{"formula": "PaNp2O6", "sg": "Immm", "xc": "r2SCAN", "ΔE_hull [meV atom⁻¹]": 3, "cohesive energy Ec [eV atom⁻¹]": 7.39, "N(EF) [per eV per atom]": 0.37, "γ_bare [mJ/(mol K²)]": 7.83, "mass per unit volume [g/cm^3]": 10.93, "formation energy per atom including spin-orbit coupling [eV atom⁻¹]": -3.801}
{"formula": "Mg2TiPd3", "sg": "Cmmm", "xc": "r2SCAN", "ΔE_hull [meV atom⁻¹]": 7, "cohesive energy Ec [eV atom⁻¹]": 4.06, "N(EF) [per eV per atom]": 0.62, "γ_bare [mJ/(mol K²)]": 8.76, "mass per unit volume [g/cm^3]": 7.27}